compound & symmetry & method & result \\
\hline
Ba2Mg2ScBi4 & C2/m & DFT-r2SCAN & density of states within about 0.2 eV of the Fermi level 0.220 states/eV per atom \\
CaYSeS & R3m & r²SCAN+SOC & density of states within about 0.2 eV of the Fermi level 0.349 states/eV per atom; mean Fermi velocity 6.266 10⁵ m/s \\